PBEsol, harmonic run on Ba₃La₂Al₂O₇(O₂)₂ (I4/mmm) finished: ratio of the lowest phonon gap's upper edge to its lower (1 if there is no gap) by PBEsol = 1.29, zero-point energy by PBEsol = 56.5 meV per atom, vibrational entropy at 298 K by PBEsol = 427 J/(mol K)
PBEsol, harmonic run on HfAuAl (F4̄3m), element: Au finished: ratio of the lowest phonon gap's upper edge to its lower (1 if there is no gap) by PBEsol = 1.49, zero-point energy by PBEsol = 31.8 meV per atom, vibrational entropy at 298 K by PBEsol = 100.8 J/(mol K), mean frequency of Au's vibrations by PBEsol = 119 cm⁻¹, mean force constant of Au by PBEsol = 187 N/m, root-mean-square displacement of Au along one axis at 0 K by PBEsol = 0.0292 Å
PBEsol, harmonic run on Li₂SnSe₃ (P3̄1m) finished: ratio of the lowest phonon gap's upper edge to its lower (1 if there is no gap) by PBEsol = 1.07, zero-point energy by PBEsol = 29.5 meV per atom, vibrational entropy at 298 K by PBEsol = 212.4 J/(mol K), harmonic heat capacity at 298 K by PBEsol = 141.6 J/(mol K)
PBEsol, harmonic run on PdSnS (P2₁3) finished: ratio of the lowest phonon gap's upper edge to its lower (1 if there is no gap) by PBEsol = 1.22, zero-point energy by PBEsol = 34.0 meV per atom, vibrational entropy at 298 K by PBEsol = 95.4 J/(mol K)
PBEsol, harmonic run on NaInSe₂ (I4/mcm), element: Na finished: ratio of the lowest phonon gap's upper edge to its lower (1 if there is no gap) by PBEsol = 1, zero-point energy by PBEsol = 21.8 meV per atom, vibrational entropy at 298 K by PBEsol = 172.8 J/(mol K), mean frequency of Na's vibrations by PBEsol = 100 cm⁻¹, mean force constant of Na by PBEsol = 15 N/m, root-mean-square displacement of Na along one axis at 0 K by PBEsol = 0.0903 Å
PBEsol, harmonic run on CsWTc₂As₃ (P2₁/m) finished: ratio of the lowest phonon gap's upper edge to its lower (1 if there is no gap) by PBEsol = 1, zero-point energy by PBEsol = 29.7 meV per atom, vibrational entropy at 298 K by PBEsol = 254.8 J/(mol K)
PBEsol, harmonic run on ThTiGeO₆ (Cm), element: Th finished: ratio of the lowest phonon gap's upper edge to its lower (1 if there is no gap) by PBEsol = 1, zero-point energy by PBEsol = 67.7 meV per atom, vibrational entropy at 298 K by PBEsol = 171.0 J/(mol K), harmonic heat capacity at 298 K by PBEsol = 170.1 J/(mol K), mean frequency of Th's vibrations by PBEsol = 120 cm⁻¹
PBEsol, harmonic run on RbAlGe₂O₆ (Cmcm) finished: ratio of the lowest phonon gap's upper edge to its lower (1 if there is no gap) by PBEsol = 1.06, zero-point energy by PBEsol = 74.1 meV per atom, vibrational entropy at 298 K by PBEsol = 178 J/(mol K)
PBEsol, harmonic run on BaHf(BO₃)₂ (R3̄) finished: ratio of the lowest phonon gap's upper edge to its lower (1 if there is no gap) by PBEsol = 1.07, zero-point energy by PBEsol = 90.0 meV per atom, vibrational entropy at 298 K by PBEsol = 200 J/(mol K), harmonic heat capacity at 298 K by PBEsol = 166 J/(mol K)
PBEsol, harmonic run on Zn₂GaSbN₄ (I4̄), element: Sb finished: ratio of the lowest phonon gap's upper edge to its lower (1 if there is no gap) by PBEsol = 1.5, zero-point energy by PBEsol = 68.8 meV per atom, vibrational entropy at 298 K by PBEsol = 155.2 J/(mol K), mean frequency of Sb's vibrations by PBEsol = 205 cm⁻¹, mean force constant of Sb by PBEsol = 452 N/m, root-mean-square displacement of Sb along one axis at 0 K by PBEsol = 0.0305 Å
PBEsol, harmonic run on YScPdCu (P4/nmm) finished: ratio of the lowest phonon gap's upper edge to its lower (1 if there is no gap) by PBEsol = 1, zero-point energy by PBEsol = 22.9 meV per atom, vibrational entropy at 298 K by PBEsol = 164.0 J/(mol K)
PBEsol, harmonic run on LiTaB₄ (P6/mmm) finished: ratio of the lowest phonon gap's upper edge to its lower (1 if there is no gap) by PBEsol = 1.25, zero-point energy by PBEsol = 94.6 meV per atom, vibrational entropy at 298 K by PBEsol = 73.2 J/(mol K)
PBEsol, harmonic run on Ir₆BeSn₅B (P6̄2m) finished: ratio of the lowest phonon gap's upper edge to its lower (1 if there is no gap) by PBEsol = 1.06, zero-point energy by PBEsol = 36.4 meV per atom, vibrational entropy at 298 K by PBEsol = 437 J/(mol K)
PBEsol, harmonic run on SrIn₃Ge (I4mm), element: Sr finished: ratio of the lowest phonon gap's upper edge to its lower (1 if there is no gap) by PBEsol = 1.27, zero-point energy by PBEsol = 17.2 meV per atom, vibrational entropy at 298 K by PBEsol = 249.0 J/(mol K), mean frequency of Sr's vibrations by PBEsol = 61 cm⁻¹, mean force constant of Sr by PBEsol = 22 N/m
PBEsol, harmonic run on PmErIn2Te4 (R-3m) finished: ratio of the lowest phonon gap's upper edge to its lower (1 if there is no gap) by PBEsol = 1, zero-point energy by PBEsol = 15.7 meV per atom, vibrational entropy at 298 K by PBEsol = 393.6 J/(mol K), harmonic heat capacity at 298 K by PBEsol = 196.8 J/(mol K)
PBEsol, harmonic run on YTcSi (P4/nmm), element: Y finished: ratio of the lowest phonon gap's upper edge to its lower (1 if there is no gap) by PBEsol = 1.39, zero-point energy by PBEsol = 37.1 meV per atom, vibrational entropy at 298 K by PBEsol = 92.1 J/(mol K), mean frequency of Y's vibrations by PBEsol = 122 cm⁻¹, mean force constant of Y by PBEsol = 87 N/m, root-mean-square displacement of Y along one axis at 0 K by PBEsol = 0.0419 Å
PBEsol, harmonic run on BaAg2S2 (P-3m1), element: Ag finished: ratio of the lowest phonon gap's upper edge to its lower (1 if there is no gap) by PBEsol = 1.37, zero-point energy by PBEsol = 24.2 meV per atom, vibrational entropy at 298 K by PBEsol = 209.0 J/(mol K), mean frequency of Ag's vibrations by PBEsol = 67 cm⁻¹, mean force constant of Ag by PBEsol = 35 N/m, root-mean-square displacement of Ag along one axis at 0 K by PBEsol = 0.0512 Å
PBEsol, harmonic run on zinc thioaluminate (ZnAl₂S₄) (Pc) finished: ratio of the lowest phonon gap's upper edge to its lower (1 if there is no gap) by PBEsol = 1.05, zero-point energy by PBEsol = 48.5 meV per atom, vibrational entropy at 298 K by PBEsol = 178.5 J/(mol K), harmonic heat capacity at 298 K by PBEsol = 149.8 J/(mol K)
PBEsol, harmonic run on kesterite-type copper zinc germanium sulfide (Cu2ZnGeS4) finished: ratio of the lowest phonon gap's upper edge to its lower (1 if there is no gap) by PBEsol = 1.38, zero-point energy by PBEsol = 39.9 meV per atom, vibrational entropy at 298 K by PBEsol = 236.8 J/(mol K)
PBEsol, harmonic run on SrHfO3 (Pnma), element: Sr finished: ratio of the lowest phonon gap's upper edge to its lower (1 if there is no gap) by PBEsol = 1.14, zero-point energy by PBEsol = 54.5 meV per atom, vibrational entropy at 298 K by PBEsol = 121.5 J/(mol K), mean frequency of Sr's vibrations by PBEsol = 130 cm⁻¹, mean force constant of Sr by PBEsol = 105 N/m, root-mean-square displacement of Sr along one axis at 0 K by PBEsol = 0.0414 Å [lab value: standard entropy 113 J/(mol K) (298 K)]
PBEsol, harmonic run on half-Heusler ZrPdPb finished: ratio of the lowest phonon gap's upper edge to its lower (1 if there is no gap) by PBEsol = 1.26, zero-point energy by PBEsol = 25.6 meV per atom, vibrational entropy at 298 K by PBEsol = 112.8 J/(mol K)
PBEsol, harmonic run on LiMo₂Al₅ (P4/mmm) finished: ratio of the lowest phonon gap's upper edge to its lower (1 if there is no gap) by PBEsol = 1.08, zero-point energy by PBEsol = 52.7 meV per atom, vibrational entropy at 298 K by PBEsol = 169.6 J/(mol K), harmonic heat capacity at 298 K by PBEsol = 168.8 J/(mol K)
PBEsol, harmonic run on NaMgGa₄ (P6̄m2) finished: ratio of the lowest phonon gap's upper edge to its lower (1 if there is no gap) by PBEsol = 1, zero-point energy by PBEsol = 26.9 meV per atom, vibrational entropy at 298 K by PBEsol = 222.6 J/(mol K)
PBEsol, harmonic run on Cs₃AgO (P6₃/mmc), element: Ag finished: ratio of the lowest phonon gap's upper edge to its lower (1 if there is no gap) by PBEsol = 1.4, zero-point energy by PBEsol = 15.6 meV per atom, vibrational entropy at 298 K by PBEsol = 281.0 J/(mol K), harmonic heat capacity at 298 K by PBEsol = 122.0 J/(mol K), mean frequency of Ag's vibrations by PBEsol = 33 cm⁻¹
PBEsol, harmonic run on Ba₃TiS₅ (I4/mcm), element: Ba finished: ratio of the lowest phonon gap's upper edge to its lower (1 if there is no gap) by PBEsol = 1.79, zero-point energy by PBEsol = 31.2 meV per atom, vibrational entropy at 298 K by PBEsol = 334.8 J/(mol K), mean frequency of Ba's vibrations by PBEsol = 81 cm⁻¹, mean force constant of Ba by PBEsol = 63 N/m, root-mean-square displacement of Ba along one axis at 0 K by PBEsol = 0.042 Å
PBEsol, harmonic run on MgIr₄Al₃ (Im3̄m) finished: ratio of the lowest phonon gap's upper edge to its lower (1 if there is no gap) by PBEsol = 1.59, zero-point energy by PBEsol = 43.0 meV per atom, vibrational entropy at 298 K by PBEsol = 215.2 J/(mol K)
PBEsol, harmonic run on CaCu₃Co₄O₁₂ (Im3̄), element: Cu finished: ratio of the lowest phonon gap's upper edge to its lower (1 if there is no gap) by PBEsol = 1.36, zero-point energy by PBEsol = 70.2 meV per atom, vibrational entropy at 298 K by PBEsol = 342 J/(mol K), mean frequency of Cu's vibrations by PBEsol = 261 cm⁻¹, mean force constant of Cu by PBEsol = 331 N/m, root-mean-square displacement of Cu along one axis at 0 K by PBEsol = 0.0358 Å
PBEsol, harmonic run on Sr₂Sn (Fm3̄m) finished: ratio of the lowest phonon gap's upper edge to its lower (1 if there is no gap) by PBEsol = 1, zero-point energy by PBEsol = 16.7 meV per atom, vibrational entropy at 298 K by PBEsol = 142.2 J/(mol K), harmonic heat capacity at 298 K by PBEsol = 73.5 J/(mol K)
PBEsol, harmonic run on RbP₂N₃S (P2₁) finished: ratio of the lowest phonon gap's upper edge to its lower (1 if there is no gap) by PBEsol = 1.04, zero-point energy by PBEsol = 87.1 meV per atom, vibrational entropy at 298 K by PBEsol = 134.4 J/(mol K)
PBEsol, harmonic run on KInSnTe₄ (I222), element: In finished: ratio of the lowest phonon gap's upper edge to its lower (1 if there is no gap) by PBEsol = 1, zero-point energy by PBEsol = 17.6 meV per atom, vibrational entropy at 298 K by PBEsol = 351.4 J/(mol K), harmonic heat capacity at 298 K by PBEsol = 170.8 J/(mol K), mean frequency of In's vibrations by PBEsol = 111 cm⁻¹, root-mean-square displacement of In along one axis at 298 K by PBEsol = 0.170 Å
PBEsol, harmonic run on TaSiSb (P4/nmm), element: Sb finished: ratio of the lowest phonon gap's upper edge to its lower (1 if there is no gap) by PBEsol = 1.03, zero-point energy by PBEsol = 38.3 meV per atom, vibrational entropy at 298 K by PBEsol = 86.7 J/(mol K), mean frequency of Sb's vibrations by PBEsol = 153 cm⁻¹, mean force constant of Sb by PBEsol = 180 N/m, root-mean-square displacement of Sb along one axis at 0 K by PBEsol = 0.0317 Å
PBEsol, harmonic run on Rb₄(N₃)₃I (Im3̄) finished: ratio of the lowest phonon gap's upper edge to its lower (1 if there is no gap) by PBEsol = 1.1, zero-point energy by PBEsol = 75.4 meV per atom, vibrational entropy at 298 K by PBEsol = 486 J/(mol K)